Calculated properties

- PbTiO3 [Cmc21], temperature: 300: DFT-r2SCAN lattice thermal conductivity in its best direction at 300 K by the Boltzmann equation in r2SCAN 6.01 W/(m K), mean lattice thermal conductivity with one isotope of each element at 300 K by the Boltzmann equation in r2SCAN 3.17 W/(m K), share of the heat-carrying phonons' scattering that is by four-phonon collisions at 300 K by the Boltzmann equation in r2SCAN 17.7 %, free path beyond which half of the heat is carried at 300 K by the Boltzmann equation in r2SCAN 7.6 nm, lattice thermal conductivity along a at 300 K by the Boltzmann equation in r2SCAN 1.75 W/(m K), lattice thermal conductivity along b at 300 K by the Boltzmann equation in r2SCAN 1.72 W/(m K) [expt.: PbTiO3 (P4mm): thermal conductivity 2 W/(m K) (single crystal)]
- chalcopyrite MgSiP2 [I-42d]: DFT-r2SCAN lattice thermal conductivity in its best direction at 300 K by the Boltzmann equation in r2SCAN 26.58 W/(m K)